Calculations on NH4Li(H2PO4)2 [P21/c, no. 14] with r²SCAN+rVV10 yield a stiffness matrix element C44 of 18.4 GPa, a stiffness matrix element C55 of 9.4 GPa, a stiffness matrix element C66 of 18.1 GPa, a stiffness matrix element C15 of 8.3 GPa, a stiffness matrix element C25 of -5.1 GPa and a stiffness matrix element C35 of -5.1 GPa.